DFT results

(001)-oriented AgInS4Zn2 surface (I-42m, tetragonal), outermost layer half a layer of Zn, subsurface 2 S / r2SCAN / outer atoms move out from slab middle (Zn): -1.12 Å
(10-1)-oriented C8H12Li2N2O13 surface (P2_1/m, monoclinic), outermost layer LiO2, subsurface H6O2 / r²SCAN+rVV10 / outer atoms move out from slab middle (O): -0.24 Å / outer atoms move out from slab middle (Li): -0.25 Å
Cs2Au2SnS4 (Fddd), (001) surface, ending in CsAu over 2 S / r²SCAN+rVV10 / outer atoms move out from slab middle (Au): -0.04 Å / outer atoms move out from slab middle (Cs): 0.00 Å
(100)-oriented AgAsO5Sn surface (C2/c, monoclinic), outermost layer O, subsurface O and AgSnOAs / r2SCAN / outer atoms move out from slab middle (O): -0.11 Å
(10-10)-oriented TiU2 surface (P6/mmm, hexagonal), outermost layer half a layer of Ti, subsurface U / r2SCAN / outer atoms move out from slab middle (Ti): -0.12 Å
(114)-oriented Ca3Cu4Si4 surface (Immm, orthorhombic), outermost layer Si, subsurface Si and CaCu / r2SCAN / outer atoms move out from slab middle (Si): -0.15 Å
(100)-oriented C11H10Cl2CuIN2S2 surface (P-1, triclinic), outermost layer H (out of CH), subsurface S (out of CS), C (out of CH), H (out of CH), H, C, S, C (out of CS), C, C (out of CH) and H / r²SCAN+rVV10 / outer atoms move out from slab middle (H): 0.00 Å
YMg4Cu (Cmmm), (110) surface, ending in half a plane of Mg over Mg and Mg / r2SCAN / outer atoms move out from slab middle (Mg): -0.22 Å
(101)-oriented SnSr2 surface (Pnma, orthorhombic), outermost layer Sr, subsurface Sn / r2SCAN / outer atoms move out from slab middle (Sr): -0.10 Å
(100)-oriented CsSbSe2 surface (P2_1/c, monoclinic), outermost layer CsSe, subsurface Se / r²SCAN+rVV10 / outer atoms move out from slab middle (Se): 0.13 Å / outer atoms move out from slab middle (Cs): -0.14 Å
(111)-oriented MgRu2W surface (Fm-3m, cubic), outermost layer half a layer of Mg, subsurface Ru / r2SCAN / outer atoms move out from slab middle (Mg): 0.14 Å
(100)-oriented Ag2F8PdSn surface (P-1, triclinic), outermost layer Ag, subsurface F / r2SCAN / outer atoms move out from slab middle (Ag): -0.69 Å
(10-1)-oriented Ca3Ge2P4 surface (P2_1/c, monoclinic), outermost layer Ge, subsurface GeP / r2SCAN / outer atoms move out from slab middle (Ge): -0.59 Å
(10-10)-oriented Al2Ge2Y surface (P-3m1, trigonal), outermost layer half a layer of Y, subsurface AlGe / r2SCAN / outer atoms move out from slab middle (Y): -0.34 Å
NaLi3BaB6O12 (R-3), (01-12) surface, ending in O over B / r2SCAN / outer atoms move out from slab middle (O): -0.99 Å
(011)-oriented paraelectric tin hexathiohypodiphosphate surface, outermost layer SnS, subsurface 2 S / r2SCAN / outer atoms move out from slab middle (Sn): -0.54 Å / outer atoms move out from slab middle (S): -0.01 Å
(01-11)-oriented delta-Al3Ni2 surface (P-3m1, trigonal), outermost layer Al, subsurface Ni / r2SCAN / outer atoms move out from slab middle (Al): -0.26 Å
(10-13)-oriented Ni2Si3 surface (P6_3/mmc, hexagonal), outermost layer Ni, subsurface NiSi / r2SCAN / outer atoms move out from slab middle (Ni): -2.11 Å
(001)-oriented B6Gd2Re3 surface (C2/c, monoclinic), outermost layer half a layer of Re, subsurface Gd / r2SCAN / outer atoms move out from slab middle (Re): -0.30 Å
(100)-oriented GeIrSc surface (Pnma, orthorhombic), outermost layer Sc, subsurface Ir / r2SCAN / outer atoms move out from slab middle (Sc): -0.31 Å
(010)-oriented CrB-type nickel monoboride surface, outermost layer Ni, subsurface B / r2SCAN / outer atoms move out from slab middle (Ni): -0.13 Å
(001)-oriented Se3Si2TeY6 surface (C2/m, monoclinic), outermost layer half a layer of Te, subsurface Y / r²SCAN+rVV10 / outer atoms move out from slab middle (Te): 0.22 Å
(110)-oriented monoclinic double perovskite NiO6Sr2Te surface, outermost layer half a layer of Ni, subsurface O / r²SCAN+U / outer atoms move out from slab middle (Ni): -0.58 Å
(10-11)-oriented O2ScSn surface (R-3m, rhombohedral), outermost layer half a layer of Sn, subsurface O / r2SCAN / outer atoms move out from slab middle (Sn): -0.16 Å